Simulation summary

hafnium zirconium oxide HfZrO4 (space group Pc, monoclinic), Sc_Hf–Si_Hf center, ordered alloy by HSE06 -> spin magnetic moment in the 0 charge state 1 μ_B, spin magnetic moment in the -1 charge state 0 μ_B
nickel titanium oxide NiTi2O5 (space group C2/c, monoclinic) by r²SCAN+U -> root-mean-square displacement of Ni along one axis at 0 K 0.039 Å, root-mean-square displacement of Ti along one axis at 0 K 0.039 Å, root-mean-square displacement of O along one axis at 0 K 0.053 Å